Calculated properties

[r2SCAN meta-GGA] YPd₄Ge₂ (P4₂/mnm): nearest-neighbour bond length d(Pd–Ge) = 2.51 Å, nearest-neighbour bond length d(Y–Ge) = 3.08 Å
[r2SCAN+rVV10] Na₄PbGe₂Te₆ (C2): shortest Ge–Ge bond length = 2.45 Å, nearest-neighbour bond length d(Ge–Te) = 2.58 Å, nearest-neighbour bond length d(Na–Te) = 3.21 Å, nearest-neighbour bond length d(Pb–Te) = 3.27 Å